Rb2BiTe2 (Cmc21, no. 36) | r2SCAN+rVV10 | Bader partial charge averaged over Rb sites 0.78 e | Bader partial charge averaged over Bi sites 0.40 e | Bader partial charge averaged over Te sites -0.97 e
Cs3SrMg2H9 (P-3m1) | DFT (r2SCAN) | Bader partial charge averaged over Cs sites 0.74 e | Bader partial charge averaged over Sr sites 1.51 e | Bader partial charge averaged over Mg sites 1.65 e | Bader partial charge averaged over H sites -0.78 e
La3Rh2PtIn3 (P-62m, no. 189) | DFT (r2SCAN) | Bader partial charge averaged over La sites 1.41 e | Bader partial charge averaged over Rh sites -1.39 e | Bader partial charge averaged over Pt sites -1.54 e | Bader partial charge averaged over In sites 0.02 e
Nb3VTe6 (P6322, no. 182) | r2SCAN+rVV10 | Bader partial charge averaged over Nb sites 1.12 e | Bader partial charge averaged over V sites 1.10 e | Bader partial charge averaged over Te sites -0.74 e
CaLa5Zn4 (P4/mmm, no. 123) | DFT (r2SCAN) | Bader partial charge averaged over La sites 0.83 e | Bader partial charge averaged over Zn sites -1.22 e
C10H6Cd2Cl4CuN4O4 (C2/c, no. 15) | r2SCAN+rVV10 | Bader partial charge averaged over Cl sites -0.67 e
La3As2O7Cl (P42/mnm, no. 136) | DFT (r2SCAN) | Bader partial charge averaged over La sites 2.21 e | Bader partial charge averaged over As sites 1.72 e | Bader partial charge averaged over O sites -1.33 e | Bader partial charge averaged over Cl sites -0.79 e
YMn10Fe2 (C2221) | DFT (r2SCAN) | Bader partial charge averaged over Y sites 1.64 e | Bader partial charge averaged over Mn sites -0.04 e | Bader partial charge averaged over Fe sites -0.62 e
Y4MgIn3 (I4/mmm) | DFT (r2SCAN) | Bader partial charge averaged over Y sites 1.33 e | Bader partial charge averaged over Mg sites 0.07 e | Bader partial charge averaged over In sites -1.80 e
Ca3Ni2Si3 (Cmcm) | DFT (r2SCAN) | Bader partial charge averaged over Ca sites 1.34 e | Bader partial charge averaged over Ni sites -0.96 e | Bader partial charge averaged over Si sites -0.70 e
Li2BiPaO6 (R-3) | DFT (r2SCAN) | Bader partial charge averaged over Li sites 0.90 e | Bader partial charge averaged over Bi sites 2.64 e | Bader partial charge averaged over Pa sites 3.02 e | Bader partial charge averaged over O sites -1.24 e
K4SnTe2Se2 (Pnma) | r2SCAN+rVV10 | Bader partial charge averaged over K sites 0.81 e | Bader partial charge averaged over Sn sites 1.00 e | Bader partial charge averaged over Te sites -1.05 e | Bader partial charge averaged over Se sites -1.06 e
Pd2PtGa (P4/mmm, no. 123) | DFT (r2SCAN) | Bader partial charge averaged over Pd sites -0.14 e | Bader partial charge averaged over Pt sites -0.53 e | Bader partial charge averaged over Ga sites 0.81 e
cubic scandium(III) oxide | DFT (r2SCAN) | Bader partial charge averaged over Sc sites 2.09 e | Bader partial charge averaged over O sites -1.40 e
Sc3MgCo2 (P4/mmm, no. 123) | DFT (r2SCAN) | Bader partial charge averaged over Sc sites 1.32 e | Bader partial charge averaged over Mg sites -0.01 e | Bader partial charge averaged over Co sites -1.98 e
VNiAs (Pnma, no. 62) | DFT (r2SCAN) | Bader partial charge averaged over V sites 1.10 e | Bader partial charge averaged over Ni sites -0.16 e | Bader partial charge averaged over As sites -0.95 e
pyrochlore lanthanum zirconate | DFT (r2SCAN) | Bader partial charge averaged over La sites 2.17 e | Bader partial charge averaged over Zr sites 2.68 e | Bader partial charge averaged over O sites -1.39 e
Ba3Cu2Ag4 (C2/m) | DFT (r2SCAN) | Bader partial charge averaged over Ba sites 1.25 e | Bader partial charge averaged over Cu sites -0.50 e | Bader partial charge averaged over Ag sites -0.69 e
Sm3Co2Ge4 (C2/m, no. 12) | DFT (r2SCAN) | Bader partial charge averaged over Sm sites 1.45 e | Bader partial charge averaged over Co sites -0.31 e | Bader partial charge averaged over Ge sites -0.93 e